Simulation summary

crystal & space group & case & theory & remark & result \\
\hline
BaPdPtGa & R3m & - & r²SCAN & - & width of hyperbolic range 0.00 eV; mean interband ε2 from 800 to 2500 nm 33 \\
CsTl2AcCl6 & R3 & - & HSE06 & - & computed least direct gap 5.32 eV; computed band gap with spin-orbit coupling 4.74 eV; computed least direct gap with spin-orbit coupling 4.95 eV \\
Ca2Pt2Bi & C2/c & - & r²SCAN & - & computed band gap with spin-orbit coupling 0.00 eV \\
NbRu2Al & Fm-3m & Bi_Nb center, 1 of 8 replaced & r²SCAN & - & substitution energy 3.08 eV \\
TiTa(PO4)3 & R3c & electrons & HSE06 with spin–orbit coupling & The electrons are so heavy that they may hop rather than move in bands, which the calculation assumes & Seebeck coefficient at 900 K (doping 1e+18 per cm³) -828 μV/K; Seebeck coefficient at 900 K (doping 1e+19 per cm³) -630 μV/K; Seebeck coefficient at 900 K (doping 1e+20 per cm³) -431 μV/K; Seebeck coefficient at 900 K (doping 1e+21 per cm³) -231 μV/K \\
PbAc2CoO6 & P21/c & - & r2SCAN+U & - & distance to the next valence band of its spin 0.03 eV \\
CaMg6VO8 & P4/mmm & - & r2SCAN+U & - & mean Bader charge (Ca) 1.46 e; mean Bader charge (Mg) 1.75 e; mean Bader charge (V) 1.46 e; mean Bader charge (O) -1.68 e \\
Be2GeSiN4 & I-4 & holes & HSE06 with spin–orbit coupling & - & Seebeck coefficient at 900 K (doping 1e+18 per cm³) 795 μV/K; Seebeck coefficient at 900 K (doping 1e+19 per cm³) 596 μV/K; Seebeck coefficient at 900 K (doping 1e+20 per cm³) 399 μV/K; Seebeck coefficient at 900 K (doping 1e+21 per cm³) 212 μV/K \\
Li2Tl3MoF9 & P-3m1 & - & HSE06 & - & sizes of the largest moments within atomic spheres (Mo) 1.12 μB \\
CaTiSb(PO4)3 & R3c & - & r²SCAN & - & field gradient Vzz (Ca) -1.45 ×10²¹ V/m²; field gradient's asymmetry (Ca) 0.00; quadrupole coupling size (Ca) 1.43 MHz; highest NQR line (Ca) 0.307 MHz; field gradient Vzz (Ti) -0.76 ×10²¹ V/m²; field gradient's asymmetry (Ti) 0.00 \\
In3Ga3S2Te4 & Cm & Pb_Ga center (site 2 of 3), 1 of 9 replaced & r2SCAN+SOC & doubtful: it includes the strain energy of another functional's geometry & substitution energy 0.87 eV \\
RhIrPdPt & R3m & - & r²SCAN & - & field gradient Vzz (Rh) 1.64 ×10²¹ V/m²; field gradient's asymmetry (Rh) 0.00; field gradient Vzz (Pd) 1.43 ×10²¹ V/m²; field gradient's asymmetry (Pd) 0.00; quadrupole coupling size (Pd) 22.8 MHz; highest NQR line (Pd) 6.85 MHz \\
LaSeF & P63/mmc & interstitial H, in the growth that favours it most & r2SCAN with HSE06 band edges & - & formation energy with Fermi level in mid gap 1.60 eV \\
GeSe (001) (Pnma)/LaAlO3 (110) (Pm-3m) & - & - & r2SCAN+rVV10 with HSE06 band edges & - & valence offset (film less substrate) 2.71 eV; conduction offset (film less substrate) -0.82 eV \\
TiWCo6 & P4/mmm & - & r²SCAN & - & magnetic moment 0.46 μB/atom \\
(001)-oriented CsTa2WTeSe3S2 surface & Cm & - & r²SCAN & - & adsorption energy of whole H2 in r2SCAN -0.07 eV \\
Mg2Ga2Se5 & P-3m1 & - & rev-vdW-DF2 & - & lowest optical phonon at the zone centre (negative if imaginary) 30.74 cm⁻¹; mean lattice thermal conductivity at 300 K 4.628 W/(m K); lattice thermal conductivity across the c axis at 300 K 6.455 W/(m K); lattice thermal conductivity along the c axis at 300 K 0.974 W/(m K); mean lattice thermal conductivity at 300 K with a single isotope of each element 4.734 W/(m K) \\
dimolybdenum carbide (Mo2C) & P-31m & dilute Ti_Mo center & r²SCAN & with a chemical potential of -0.02 eV for the replaced atom & heat of solution from its element -1.60 eV \\
Na3MoO4Cl & P4/nmm & - & vdW-DF2 & - & formation energy -2.35 eV/atom \\
KCuAlF6 & Pnma & - & r2SCAN+U & - & field gradient Vzz (K) 0.90 ×10²¹ V/m²; field gradient's asymmetry (K) 0.86; quadrupole coupling size (K) 1.31 MHz; highest NQR line (K) 0.734 MHz; field gradient Vzz (Cu) 26.9 ×10²¹ V/m²; field gradient's asymmetry (Cu) 0.26 \\
MoO3 (100) (Pnma)/MoS2 (0001) (R3m) & - & - & r2SCAN+rVV10 with HSE06 band edges & - & valence offset (film less substrate) -2.35 eV; conduction offset (film less substrate) -0.562 eV \\
C13H14O4 & P-1 & - & r2SCAN+rVV10 & - & formation energy -0.16 eV/atom \\
K2MoH7 & C2/c & - & r²SCAN & - & magnetisation 0.11 T \\
Sr2Pb3 & P4/mbm & - & PBEsol with spin–orbit coupling & - & resistivity at 300 K 86.0 μΩ cm \\
RbLaMgBr6 & P-31c & - & r2SCAN+rVV10 shifted to the HSE06 gap & - & refractive index at 589 nm (across c) 1.77; refractive index at 589 nm (along c) 1.73 \\
Ca3AlN & Pm-3m & with the lattice vectors of Ca3GaN & HSE06 & - & lowest optical phonon at the zone centre (negative if imaginary) 159.7 cm⁻¹ \\
Zn3P2S8 & P-4n2 & V_Zn center, Wyckoff position 2a (0, 0, 0) & HSE06 & further charges may be stable & transition level above valence band (0/-2) 0.89 eV; transition level below conduction band (0/-2) 2.56 eV \\
Mn1.25Zr3.75Si3 & P63/mcm & random alloy & r²SCAN & - & formation energy -0.66 eV/atom \\
Y2RuAg & P4/mmm & - & r²SCAN & - & shear modulus 36.1 GPa; Young's modulus 95.0 GPa; Poisson ratio 0.32; density 7.38 g/cm³; hydrostatic bulk modulus 85.6 GPa; universal anisotropy index 0.48 \\
Mg2Co5InB2 & P4/mbm & - & r²SCAN & - & elastic constant (C11) 221 GPa; elastic constant (C12) 119 GPa; elastic constant (C13) 89.5 GPa; elastic constant (C33) 250 GPa; elastic constant (C44) 115 GPa; elastic constant (C66) 64.8 GPa \\
HgP2 & R3m & - & r2SCAN and r2SCAN+rVV10 & - & static dielectric constant 17.7 \\
Cu (100) (Fm-3m) deposited on YGe3 (010) (Cmcm) & - & - & r2SCAN+rVV10 & - & work of separation 2.60 J/m²; shortest distance across 2.39 Å; contact potential -0.299 eV \\